Simulation summary

According to r2SCAN+rVV10, Li5Mg2Cu4Ge4 (F-43m) has a least plasma energy over polarisations of 5.27 eV, a ratio of the second-greatest to the greatest of the three principal plasma energies of 1 and a share of sunlight that a flat surface absorbs of 37 %. According to r2SCAN, hexagonal CaCu3Se3 (#194) has a least plasma energy over polarisations of 1.36 eV, a ratio of the second-greatest to the greatest of the three principal plasma energies of 1, a share of sunlight that a flat surface absorbs of 65 %, a plasmonic quality −ε1/ε2 at 1064 nm of 2.69, a reflectance at 1064 nm of 62 % and a contrast of the reflectance between polarisations at 1064 nm of 80 points. At the r2SCAN level, tetragonal AsCuHoO (#129) shows a least plasma energy over polarisations of 1.88 eV, a ratio of the second-greatest to the greatest of the three principal plasma energies of 1, a share of sunlight that a flat surface absorbs of 57 %, a plasmonic quality −ε1/ε2 at 555 nm of 0.00 and a reflectance at 555 nm of 19 %. At the r2SCAN+rVV10 level, tetragonal S5Y4 (#87) shows a least plasma energy over polarisations of 3.60 eV, a ratio of the second-greatest to the greatest of the three principal plasma energies of 0.74, a share of sunlight that a flat surface absorbs of 54 %, a transmittance of daylight through a film 10 nm thick of 89 %, a plasmonic quality −ε1/ε2 at 633 nm of 0.21 and a reflectance at 633 nm of 27 %. At the r2SCAN level, rhombohedral FeMn3Y2 (#166) (wavelength: 633, thickness: 10) shows a least plasma energy over polarisations of 1.56 eV, a ratio of the second-greatest to the greatest of the three principal plasma energies of 0.97, a reflectance at 633 nm of 53 %, a plasmonic quality −ε1/ε2 at 633 nm of 0.09, a lightness L* of 77 and a redness a* of 1. According to PBEsol, tetragonal Ba2Pd (#136) (wavelength: 633, thickness: 10) has a least plasma energy over polarisations of 1.90 eV, a ratio of the second-greatest to the greatest of the three principal plasma energies of 0.99, a reflectance at 633 nm of 54 %, a plasmonic quality −ε1/ε2 at 633 nm of 0.56, a lightness L* of 72 and a redness a* of 6. At the r2SCAN level, orthorhombic Al15P11Si3 (#25) shows a least plasma energy over polarisations of 0.00 eV, a ratio of the second-greatest to the greatest of the three principal plasma energies of 1, a share of sunlight that a flat surface absorbs of 70 %, a transmittance of daylight through a film 200 nm thick of 9 %, a plasmonic quality −ε1/ε2 at 555 nm of 0.00 and a reflectance at 555 nm of 32 %. At the r2SCAN+rVV10 level, cubic Cu4Ge3Li7MgSi (#215) shows a least plasma energy over polarisations of 6.06 eV, a ratio of the second-greatest to the greatest of the three principal plasma energies of 1, a share of sunlight that a flat surface absorbs of 35 %, a transmittance of daylight through a film 10 nm thick of 88 %, a plasmonic quality −ε1/ε2 at 633 nm of 1.64 and a reflectance at 633 nm of 60 %. At the r2SCAN level, rhombohedral LaN2Zr (#166) shows a least plasma energy over polarisations of 5.39 eV, a ratio of the second-greatest to the greatest of the three principal plasma energies of 1, a share of sunlight that a flat surface absorbs of 44 %, a transmittance of daylight through a film 10 nm thick of 83 %, a plasmonic quality −ε1/ε2 at 633 nm of 0.78 and a reflectance at 633 nm of 42 %. At the r2SCAN level, Sr3FeVReO9 (P-3m1) shows a least plasma energy over polarisations of 1.49 eV, a ratio of the second-greatest to the greatest of the three principal plasma energies of 1, a share of sunlight that a flat surface absorbs of 69 %, a transmittance of daylight through a film 200 nm thick of 24 %, a plasmonic quality −ε1/ε2 at 555 nm of 0.00 and a reflectance at 555 nm of 13 %.